Calculated properties

[PET-MAD-S 1.6 (machine-learned potential)] PtTe [R-3m]: unit cell volume (hexagonal axes) = 283.5 Å³, number of atoms in the cell = 12
[r2SCAN+rVV10] KBa6CaBi3Te3 [R3]: unit cell volume (hexagonal axes) = 1722 Å³, number of formula units Z = 3, volume per atom = 41.01 Å³
[DFT-PBEsol] PbSc2ZrO6 [R32]: unit cell volume (hexagonal axes, Z = 3) = 378.6 Å³
[DFT-r2SCAN] LiZnAs [P6_3mc]: unit cell volume = 306.4 Å³, number of atoms in the cell = 18
[PBEsol+SOC] SnGe [F-43m]: unit cell volume (8 atoms) = 230.5 Å³
[HSEsol] Na2Li4AcScP4 [C2/m]: unit cell volume = 429.2 Å³, number of atoms in the cell = 24, volume per atom = 17.88 Å³
[PET-OMAD-S+D3(BJ) (machine-learned potential)] WMoS4 [P-6m2]: unit cell volume = 98.40 Å³, number of formula units Z = 1
[DFT-r2SCAN] In2AlN3 [I-4m2]: unit cell volume (Z = 2) = 164.3 Å³, volume per atom = 13.69 Å³
[DFT-r2SCAN] BaYPd2Ga2 [P-3m1]: unit cell volume (6 atoms) = 141.1 Å³, volume per atom = 23.52 Å³
[DFT-r2SCAN] CuB2O4 [I-42d]: unit cell volume = 741.7 Å³, number of atoms in the cell = 84, volume per atom = 8.830 Å³
[DFT-PBEsol] Na2In2TeSe3 [C2]: unit cell volume = 505.0 Å³, number of formula units Z = 2, volume per atom = 31.56 Å³
[DFT-r2SCAN] Sr5PdAu2 [I4/mcm]: unit cell volume (32 atoms) = 1050 Å³, volume per atom = 32.81 Å³
[DFT-r2SCAN] Rh2Pt6P3 [I41md]: unit cell volume (44 atoms) = 658.7 Å³
[r2SCAN+U] trirutile-type NiTa2O6: unit cell volume = 203.9 Å³, number of formula units Z = 2
[DFT-r2SCAN] Ta5Au [Cmmm]: unit cell volume = 212.7 Å³, number of atoms in the cell = 12
[DFT-r2SCAN] Zr2FeP2 [C2/m]: unit cell volume = 323.4 Å³, number of atoms in the cell = 20